DFT results

rhombohedral KNaTeO₃ (space group R3, no. 146) (wavelength: 1064) was studied in at 1064 nm, r2SCAN carried to HSE06's gap by Miller's rule, where its d_eff (1064 nm, best phase-matching direction) equals 2.85 pm/V, its phase-matched figure of merit d_eff²/n³ at 1064 nm equals 1.794 pm²/V², its d_powder(1064 nm) equals 2.67 pm/V and its max. d_SHG (all polarizations parallel, λ = 1064 nm) equals 3.78 pm/V. chalcopyrite CaGeN₂ (wavelength: 1064) was studied in at 1064 nm, r2SCAN carried to HSE06's gap by Miller's rule, where its d_eff (1064 nm, best phase-matching direction) equals 7.26 pm/V, its phase-matched figure of merit d_eff²/n³ at 1064 nm equals 4.691 pm²/V², its d_powder(1064 nm) equals 6.15 pm/V and its max. d_SHG (all polarizations parallel, λ = 1064 nm) equals 8.41 pm/V.